DFT results

When electrons in the conduction band of LaGaTeO6 [#163] is calculated with HSE06+SOC, the Seebeck coefficient at 900 K and a carrier concentration of 1e+18 cm⁻³ is -561 μV K⁻¹, the Seebeck coefficient at 900 K and a carrier concentration of 1e+19 cm⁻³ is -365 μV K⁻¹, the Seebeck coefficient at 900 K and a carrier concentration of 1e+20 cm⁻³ is -181 μV K⁻¹ and the Seebeck coefficient at 900 K and a carrier concentration of 1e+21 cm⁻³ is -57 μV K⁻¹.
When the ScAu2Zn (110) surface [#225] (4.6 Å thick film) is calculated with HISS, the density of states N(E) averaged over approximately EF ± 0.2 eV is 0.436 states/eV per atom.
We ran r2SCAN meta-GGA on CrCo3S4 [#215] ((001) biaxial strain, ε = +1%) and found that its E(ε) − E(0) is 1.334 meV atom⁻¹ and its average in-plane stress (tensile positive) is 1.494 GPa.
When a substitutional Li impurity at the Sn site in alpha-PbO2-type SnO2 (1 out of 16) is calculated with DFT (PBEsol), the substitution energy E_sub is 6.27 eV.